Computed values

## FePdPtAg (P4mm)
DFT (r2SCAN) results
mean Bader charge on iron atoms: 0.86 e
mean Bader charge on palladium atoms: -0.40 e
mean Bader charge on platinum atoms: -0.60 e
mean Bader charge on silver atoms: 0.13 e

## YSc3 (P-6m2)
DFT (r2SCAN) results
mean Bader charge on yttrium atoms: -0.24 e

## Ba4Rh3C5 (C2/m)
DFT (r2SCAN) results
mean Bader charge on barium atoms: 1.33 e
mean Bader charge on rhodium atoms: -0.37 e
mean Bader charge on carbon atoms: -0.84 e

## Tl3CeSb3Se8 (R-3m)
r2SCAN+rVV10 results
mean Bader charge on thallium atoms: 0.55 e
mean Bader charge on cerium atoms: 1.82 e
mean Bader charge on antimony atoms: 1.04 e
mean Bader charge on selenium atoms: -0.83 e

## Ti4AlGe6Si (I-4m2, no. 119)
DFT (r2SCAN) results
mean Bader charge on titanium atoms: 1.26 e
mean Bader charge on aluminum atoms: 1.08 e
mean Bader charge on germanium atoms: -0.94 e
mean Bader charge on silicon atoms: -0.45 e

## Y2ScCu4Ge2Si2 (Immm, no. 71)
DFT (r2SCAN) results
mean Bader charge on yttrium atoms: 1.66 e
mean Bader charge on scandium atoms: 1.57 e
mean Bader charge on copper atoms: -0.30 e
mean Bader charge on germanium atoms: -1.19 e
mean Bader charge on silicon atoms: -0.64 e

## Zr6C2N (P42/mnm)
DFT (r2SCAN) results
mean Bader charge on zirconium atoms: 1.14 e
mean Bader charge on carbon atoms: -2.41 e
mean Bader charge on nitrogen atoms: -2.03 e

## UAsTe (P4/nmm, no. 129)
r2SCAN+rVV10 results
mean Bader charge on uranium atoms: 1.65 e
mean Bader charge on arsenic atoms: -0.68 e
mean Bader charge on tellurium atoms: -0.97 e

## CaSc5 (Cm)
DFT (r2SCAN) results
mean Bader charge on calcium atoms: 1.04 e
mean Bader charge on scandium atoms: -0.21 e

## Ra3IrO6 (C2/m, no. 12)
DFT (r2SCAN) results
mean Bader charge on radium atoms: 1.61 e
mean Bader charge on iridium atoms: 2.29 e
mean Bader charge on oxygen atoms: -1.19 e

## CoFeF4 (Pnc2, no. 30)
r2SCAN+U results
mean Bader charge on cobalt atoms: 1.56 e
mean Bader charge on iron atoms: 1.61 e
mean Bader charge on fluorine atoms: -0.79 e

## ScCoIrSi2 (I-4m2, no. 119)
DFT (r2SCAN) results
mean Bader charge on scandium atoms: 1.66 e
mean Bader charge on cobalt atoms: -0.35 e
mean Bader charge on iridium atoms: -2.33 e
mean Bader charge on silicon atoms: 0.51 e

## LaRhIr (Imma, no. 74)
DFT (r2SCAN) results
mean Bader charge on lanthanum atoms: 1.43 e
mean Bader charge on rhodium atoms: -0.56 e
mean Bader charge on iridium atoms: -0.87 e

## ordered Hf0.5Zr2.5Ru2 (P4/mmm, no. 123)
DFT (r2SCAN) results
mean Bader charge on hafnium atoms: -0.28 e
mean Bader charge on zirconium atoms: 1.33 e
mean Bader charge on ruthenium atoms: -1.59 e

## Eu3Rh2B2N3 (I4/mmm, no. 139)
DFT (r2SCAN) results
mean Bader charge on europium atoms: 1.62 e
mean Bader charge on rhodium atoms: -0.43 e
mean Bader charge on boron atoms: 0.89 e
mean Bader charge on nitrogen atoms: -1.93 e

## Ba2MgIn3Sn4 (P-4m2, no. 115)
DFT (r2SCAN) results
mean Bader charge on barium atoms: 1.30 e
mean Bader charge on magnesium atoms: 1.37 e
mean Bader charge on indium atoms: -0.09 e
mean Bader charge on tin atoms: -0.92 e

## ScZn4Ga (P6/mmm, no. 191)
DFT (r2SCAN) results
mean Bader charge on scandium atoms: 1.46 e
mean Bader charge on zinc atoms: -0.31 e
mean Bader charge on gallium atoms: -0.21 e

## SrMg5Ge2 (Immm, no. 71)
DFT (r2SCAN) results
mean Bader charge on strontium atoms: 1.34 e
mean Bader charge on germanium atoms: -3.18 e

## Ti4GaC3 MAX phase
DFT (r2SCAN) results
mean Bader charge on titanium atoms: 1.66 e
mean Bader charge on gallium atoms: -0.94 e
mean Bader charge on carbon atoms: -1.90 e

## Sr3O2(SO4) (Cmc2_1, no. 36)
DFT (r2SCAN) results
mean Bader charge on strontium atoms: 1.59 e
mean Bader charge on sulfur atoms: 4.05 e
mean Bader charge on oxygen atoms: -1.47 e

## RbPbGaSe3 (Cmcm, no. 63)
r2SCAN+rVV10 results
mean Bader charge on rubidium atoms: 0.82 e
mean Bader charge on lead atoms: 0.97 e
mean Bader charge on gallium atoms: 1.00 e
mean Bader charge on selenium atoms: -0.93 e

## YCo2Al3 (Imma, no. 74)
DFT (r2SCAN) results
mean Bader charge on yttrium atoms: 1.64 e
mean Bader charge on cobalt atoms: -2.34 e
mean Bader charge on aluminum atoms: 1.01 e

## ScSnO2F (P4mm, no. 99)
DFT (r2SCAN) results
mean Bader charge on scandium atoms: 2.12 e
mean Bader charge on tin atoms: 1.44 e
mean Bader charge on oxygen atoms: -1.37 e
mean Bader charge on fluorine atoms: -0.83 e

## RbHgFe2Cl8 (C2/m, no. 12)
r2SCAN+U+rVV10 results
mean Bader charge on rubidium atoms: 0.89 e
mean Bader charge on mercury atoms: 0.67 e
mean Bader charge on iron atoms: 1.59 e
mean Bader charge on chlorine atoms: -0.59 e

## Y8Zn2In (C2/m, no. 12)
DFT (r2SCAN) results
mean Bader charge on yttrium atoms: 0.82 e
mean Bader charge on zinc atoms: -2.14 e
mean Bader charge on indium atoms: -2.26 e

## BaAgSb2 (P4/nmm, no. 129)
r2SCAN+rVV10 results
mean Bader charge on barium atoms: 1.28 e
mean Bader charge on silver atoms: -0.13 e
mean Bader charge on antimony atoms: -0.57 e

## Y3Cr8Al28 (C2/m, no. 12)
DFT (r2SCAN) results
mean Bader charge on yttrium atoms: 1.58 e
mean Bader charge on chromium atoms: -0.65 e
mean Bader charge on aluminum atoms: 0.02 e

## CrNi2Rh3 (Cmmm, no. 65)
DFT (r2SCAN) results
mean Bader charge on chromium atoms: 0.95 e
mean Bader charge on nickel atoms: 0.14 e
mean Bader charge on rhodium atoms: -0.41 e

## Pt2SbTe (R3m, no. 160)
r2SCAN+rVV10 results
mean Bader charge on platinum atoms: -0.52 e
mean Bader charge on antimony atoms: 0.69 e
mean Bader charge on tellurium atoms: 0.35 e

## Cs2Ce(PO4)2 (P-3m1, no. 164)
DFT (r2SCAN) results
mean Bader charge on cesium atoms: 0.90 e
mean Bader charge on cerium atoms: 2.56 e
mean Bader charge on phosphorus atoms: 3.86 e
mean Bader charge on oxygen atoms: -1.51 e

## MgFe6Ga6 (Immm, no. 71)
DFT (r2SCAN) results
mean Bader charge on magnesium atoms: 1.63 e
mean Bader charge on iron atoms: -0.08 e
mean Bader charge on gallium atoms: -0.19 e

## PuSn2I6 (C2/m, no. 12)
r2SCAN+rVV10 results
mean Bader charge on plutonium atoms: 1.44 e
mean Bader charge on tin atoms: 0.95 e
mean Bader charge on iodine atoms: -0.56 e